CaCu4Ga (space group #65) | r2SCAN | Vzz(Ca): 2.33 ×10²¹ V/m² | Ca-site field-gradient asymmetry parameter: 0.11 | unsigned quadrupole coupling constant (QCC) of Ca: 2.30 MHz | maximum calcium nuclear quadrupole resonance (NQR) frequency: 0.491 MHz | Vzz(Ga): 3.72 ×10²¹ V/m² | Ga-site field-gradient asymmetry parameter: 0.13
MnCu5As (space group #123), at 10 GPa | SCAN+rVV10 | mean density of states in a window of roughly ±0.2 eV centred on EF: 0.425 states/eV per atom | spin polarization near the Fermi level: -17.58 % | maximum local spin moment: 3.999 μ_B
C14H13N5OZn (space group #2) | r2SCAN+rVV10 | average Bader volume per Zn atom: 9.2 Å3 | average Bader volume per C atom: 10.0 Å3 | average Bader volume per O atom: 13.4 Å3 | average Bader volume per N atom: 13.3 Å3 | average Bader volume per H atom: 6.5 Å3
Sn3GeTe4 (space group #160) | r2SCAN+rVV10 | a-axis thermal pressure coefficient at 300 K: 2.1 MPa/K | thermal pressure coefficient along the b axis at 300 K: 2.1 MPa/K | thermal pressure coefficient along the c axis at 300 K: 1.1 MPa/K